DFT results

compound, symmetry, system, theory, remark, result
tetragonal Bi2Ag2O2SeS, P4mm, -, r²SCAN, without LO-TO splitting, top optical phonon 428 cm-1
orthorhombic La2Te2S, Pnma, -, evGW0, -, calculated band gap 1.04 eV
monoclinic Ta2K3AsS11, Cc, -, "r²SCAN+rVV10, corrected for spin-orbit coupling", -, energy of formation -0.98 eV/atom
orthorhombic MoSc3, Pnma, -, r²SCAN, -, energy of formation 0.12 eV/atom
Ru2Si3, Pbcn, "interstitial H, in the growth that favours it most", r²SCAN with HSE06 band edges, -, formation energy with Fermi level in mid gap 1.19 eV
orthorhombic WVAs2, Pmc21, -, GGA-PBEsol, -, elastic Debye temperature 406.7 K
tetragonal Pd2SmGe2, I4/mmm, -, r²SCAN, -, vibrational free energy (50 K) 24 meV/atom; vibrational free energy (100 K) 18 meV/atom; vibrational free energy (200 K) -6 meV/atom; vibrational free energy (298 K) -42 meV/atom; vibrational free energy (600 K) -195 meV/atom; vibrational free energy (1000 K) -457 meV/atom
tetragonal GaInZnTe4, I-4, calculated at 600 K, r²SCAN+rVV10, -, cubic forces at classical thermal displacements percent of harmonic 28; four phonon percent of heat carrying phonons scattering 16; tunnelling percent of conductivity 4
orthorhombic AlGaHf, Cmmm, -, r²SCAN, -, unscreened plasma energy of free electrons 4.28 eV; least unscreened plasma energy over polarisations 3.49 eV; lowest plasmon 16.36 eV; sunlight absorbed by an opaque piece 42 %; daylight through a 10 nm film 18 %; width of hyperbolic range 0.00 eV
tetragonal VBi2SbO8, I-4, "m/n superlattice, m = 1, n = 1", GGA-PBEsol, -, energy of formation -1.64 eV/atom
Zr5Al, Cm, -, r²SCAN, -, interband ε2 (3 eV) 18; interband ε2 (5 eV) 7.0
hexagonal BeNaSb, P63/mmc, "temperature: 900, bands: hse06, carriers: holes, doping: 19", "strained cells' levels (r²SCAN, without spin-orbit coupling)", -, holes' deformation potential 3.2 eV